Simulation summary

Formula & Space group & Functional & N_v at room temperature [per cm³] & Separation of the two highest valence bands in the VBM spin channel [eV] & Splitting between the highest spin-up and highest spin-down valence states [eV] \\
\hline
TiYbSbO6 & P312, no. 149 & r2SCAN & 6e+20 & 0.00 & 0.12 \\
NpFeRa2O6 & I4/mmm, no. 139 & r2SCAN+U & 2.2e+20 & 1.47 & 0.82 \\
Ni2Ba2ClF7 & P21/m, no. 11 & r2SCAN+U & 3.8e+20 & 0.04 & 0.01 \\
C11H15NO7S2V & P-1, no. 2 & r2SCAN+rVV10 & 8.8e+20 & 0.01 & 1.54 \\